Computed values

With DFT-r2SCAN, we obtain for Gd6IrO12 (No. 148) an elastic stiffness constant C15 of 1.1 GPa.
With DFT-HSE06, we obtain for Na2CsNbO4 (No. 121) (-2% (001) biaxial strain) a computed E_g^dir of 5.437 eV, a strain-induced change in total energy of 3.828 meV/atom and an average of the two in-plane principal stresses (tension taken as positive) of -1.699 GPa.
With r²SCAN+rVV10, we obtain for the InSe(0001) (R3m)/AlInN2(110) (Pmc2_1) [wurtzite (10-10)] interface a W_sep of 0.42 J/m², a shortest interatomic distance across the interface of 2.89 angstrom and an interface dipole potential step ΔV of -0.31 eV.
With r²SCAN + spin-orbit coupling, we obtain for holes in Ag2HgSnS4 (Pmn21) (remark: The undoped crystal's own electrons and holes change the coefficient by 10 μV/K or more up to 10¹⁹ per cm³ at 600 K and up to 10¹⁹ at 900 K, and the second set's often at heavier doping and lower temperature too. Those values, of which some even have their sign reversed, hang on the gap, and on giving electrons and holes the same relaxation time. r2SCAN usually makes a gap too narrow. HSE06 gives these bands a gap of 1.04 eV) a Seebeck coefficient at 300 K and a carrier concentration of 1e+18 cm⁻³ of 480 uV/K, a Seebeck coefficient at 300 K and a carrier concentration of 1e+19 cm⁻³ of 287 uV/K, a Seebeck coefficient at 300 K and a carrier concentration of 1e+20 cm⁻³ of 127 uV/K and a Seebeck coefficient at 300 K and a carrier concentration of 1e+21 cm⁻³ of 66 uV/K.
Calculations on TaTi2CN2 (No. 8) with DFT-PBEsol (remark: without LO-TO splitting) yield a highest phonon wavenumber at q = 0 (without LO–TO splitting) of 638 1/cm.
Calculations on B-type Sc2O3 with DFT-r2SCAN yield an elastic stiffness constant C44 of 47.0 GPa, an elastic stiffness constant C55 of 89.1 GPa, an elastic stiffness constant C66 of 127 GPa, an elastic stiffness constant C15 of 2.5 GPa, an elastic stiffness constant C25 of 16.0 GPa and an elastic stiffness constant C35 of -8.1 GPa.
With GAM, we obtain for wurtzite CdSe (No. 186) a computed energy gap of 0.52 eV. Experiment gives CdSe (P63mc) a band gap of 1.7 eV (300 K).
With DFT-r2SCAN, we obtain for NiAl3 (Pnma) a thermal expansion coefficient along the a axis at 300 K of 9.9 ppm/°C, a linear thermal expansion coefficient α_b at 300 K of 12.0 ppm/°C and a linear thermal expansion coefficient along the c axis at 300 K of 12.1 ppm/°C.
With r²SCAN+rVV10, we obtain for Ag3VSe4 (No. 215) a ΔE_f of -0.33 eV atom⁻¹.
With DFT-r2SCAN, we obtain for the La5Ge6 (1 0 1) surface (No. 65) a surface energy γ of 0.78 J/m².
Calculations on Ag2PS5 (No. 8) with r²SCAN+rVV10 yield a mean Bader basin volume V_Bader of Ag of 21.4 Å3, a mean Bader basin volume V_Bader of P of 10.5 Å3 and a mean Bader basin volume V_Bader of S of 24.4 Å3.
Calculations on free holes in SnP3O9 (No. 149) with r²SCAN + spin-orbit coupling (remark: The holes are so heavy that they may hop rather than move in bands, which the calculation assumes) yield a highest power factor normalised by the relaxation time at 300 K of 0.77 ×10¹⁰ W/(m K² s), a highest power factor normalised by the relaxation time at 600 K of 0.40 ×10¹⁰ W/(m K² s) and a highest power factor normalised by the relaxation time at 900 K of 0.27 ×10¹⁰ W/(m K² s).
Calculations on MgZr6N (No. 2) with DFT-r2SCAN yield an abs. cross section per particle volume (small sphere in water, 400–700 nm) of 17 μm²/μm³ and an abs. cross section per particle volume (small sphere in water, 700–1350 nm) of 4.8 μm²/μm³.
With DFT-r2SCAN, we obtain for La3AsO3 (R-3) an incompressibility of 83 GPa.
With HISS, we obtain for the (11-20) surface of MgCdS2 (R3m) (10.2 Å film) a computed E_g^dir of 3.641 eV.
Calculations on a fluorine interstitial (F(i)) in Si2BAs (No. 122) with the study of a defect (r²SCAN, against HSE06's band edges) yield an energy of formation of the defect with the Fermi energy at the gap centre, in the growth limit that favours it of 3.10 eV and a ΔE_f of the interstitial (E_F at mid-gap, μ of the pure element) of -1.12 eV.